Computed values

Formula & Symmetry & Functional & Magnetic anisotropy constant [MJ/m³] & Magnetic anisotropy energy [meV per magnetic atom] & Spin magnetisation [T] \\
\hline
tetragonal Ni$_2$PtRu & I-4m2 & r²SCAN + spin-orbit coupling & -4.90 & -0.77 & 0.31 \\